| crystal | space group | theory | result |
|---|---|---|---|
| SrGeS$_{2}$ | Pmc2$_{1}$, orthorhombic | r2SCAN shifted to the HSE06 gap | calculated energy difference ΔE (absorption onset minus band gap) 0.05 eV; direct absorption onset at α = 10 μm⁻¹ 1.95 eV; direct absorption coefficient at 589 nm 15 per μm; maximum theoretical PV efficiency for a 0.5-micrometer-thick absorber (direct absorption only) 31.2 % |
| Nb$_{2}$TaTi$_{4}$Hf$_{2}$ | P-1, triclinic | r²SCAN | Fermi-level DOS including spin-orbit effects 1.02 per eV per atom; E$_{coh}$ (SOC) 5.58 eV/atom |